With r2SCAN, we obtain for monoclinic SrNb2O6 a Nb–O nearest-neighbor distance of 1.87 Å and a Sr–O nearest-neighbor distance of 2.54 Å.

With r2SCAN, we obtain for Ta2CoRhSn2 (Pm, No. 6) a Ta–Co nearest-neighbor distance of 2.52 Å, a Co–Sn nearest-neighbor distance of 2.56 Å and a Ta–Rh nearest-neighbor distance of 2.62 Å.

With r2SCAN, we obtain for HfTaFe (I4mm) a Ta–Fe nearest-neighbor distance of 2.63 Å and a Hf–Fe nearest-neighbor distance of 2.78 Å.

Calculations on Ca2MgZnN (P4/mmm, No. 123) with r2SCAN yield a Mg–N nearest-neighbor distance of 2.10 Å, a Ca–N nearest-neighbor distance of 2.47 Å and a Ca–Zn nearest-neighbor distance of 3.24 Å.

With r2SCAN, we obtain for Ta5Ga3 (I4/mcm, No. 140) a distance between nearest gallium atoms of 2.53 Å and a Ta–Ga nearest-neighbor distance of 2.62 Å.

With r2SCAN+rVV10, we obtain for Ba7SbS5 (Cmcm, No. 63) a Ba–S nearest-neighbor distance of 3.10 Å and a Ba–Sb nearest-neighbor distance of 3.45 Å.

With r2SCAN, we obtain for Pd8Zn2Al (C2/m, No. 12) a Pd–Al nearest-neighbor distance of 2.57 Å and a Pd–Zn nearest-neighbor distance of 2.57 Å.

With r2SCAN+rVV10, we obtain for SnBi3 (R-3m) a distance between nearest bismuth atoms of 3.03 Å and a Sn–Bi nearest-neighbor distance of 3.06 Å.

Calculations on Co4Ga (P-1, No. 2) with r2SCAN yield a distance between nearest cobalt atoms of 2.45 Å and a Co–Ga nearest-neighbor distance of 2.50 Å.

With r2SCAN, we obtain for PrGaO3 (Pnma, No. 62) a Ga–O nearest-neighbor distance of 1.98 Å and a Pr–O nearest-neighbor distance of 2.39 Å.

With r2SCAN+rVV10, we obtain for SnN2F4 (P-1, No. 2) a distance between nearest nitrogen atoms of 1.09 Å and a Sn–F nearest-neighbor distance of 1.89 Å.

Calculations on Sc2AuSe (R-3m, No. 166) with r2SCAN yield a Sc–Se nearest-neighbor distance of 2.75 Å and a Sc–Au nearest-neighbor distance of 2.79 Å.

With r2SCAN+rVV10, we obtain for Pd2Bi3 (R-3c, No. 167) a Pd–Bi nearest-neighbor distance of 2.74 Å.

Calculations on Cs2RbGaBr4 (Imma, No. 74) with r2SCAN+rVV10 yield a Ga–Br nearest-neighbor distance of 3.22 Å, a Rb–Br nearest-neighbor distance of 3.37 Å and a Cs–Br nearest-neighbor distance of 3.51 Å.

Calculations on Fe13Ge2 (P-1, No. 2) with r2SCAN yield a distance between nearest iron atoms of 2.42 Å and a Fe–Ge nearest-neighbor distance of 2.48 Å.

With r2SCAN, we obtain for HfIn2 (Cmmm, No. 65) a distance between nearest indium atoms of 2.95 Å and a Hf–In nearest-neighbor distance of 3.03 Å.

Calculations on Pd4AuIn (C2/m, No. 12) with r2SCAN yield a Pd–Au nearest-neighbor distance of 2.81 Å, a Pd–In nearest-neighbor distance of 2.81 Å and a distance between nearest palladium atoms of 2.81 Å.

With r2SCAN, we obtain for SrCaCuO3 (C2/m) a Cu–O nearest-neighbor distance of 1.92 Å, a Ca–O nearest-neighbor distance of 2.37 Å and a Sr–O nearest-neighbor distance of 2.44 Å.

Calculations on Sc8SiSe4S3 (R-3m, No. 166) with r2SCAN yield a Sc–S nearest-neighbor distance of 2.59 Å, a Sc–Si nearest-neighbor distance of 2.59 Å and a Sc–Se nearest-neighbor distance of 2.77 Å.

Calculations on scheelite LuPO4 with r2SCAN yield a P–O nearest-neighbor distance of 1.55 Å and a Lu–O nearest-neighbor distance of 2.30 Å.

With r2SCAN, we obtain for BaBe2Si2O7 (Pmn21) a Be–O nearest-neighbor distance of 1.59 Å, a Si–O nearest-neighbor distance of 1.61 Å and a Ba–O nearest-neighbor distance of 2.77 Å.

Calculations on Fe4Al (I4/m, No. 87) with r2SCAN yield a distance between nearest iron atoms of 2.46 Å and a Fe–Al nearest-neighbor distance of 2.51 Å.

With r2SCAN, we obtain for Th2ZrB6C3 (P6/mmm, No. 191) a B–C nearest-neighbor distance of 1.51 Å, a Zr–B nearest-neighbor distance of 2.55 Å and a Th–C nearest-neighbor distance of 2.63 Å.

Calculations on Sc2Mo4Cu3C3 (C2/c, No. 15) with r2SCAN yield a Mo–C nearest-neighbor distance of 2.04 Å, a Sc–C nearest-neighbor distance of 2.34 Å and a distance between nearest copper atoms of 2.64 Å.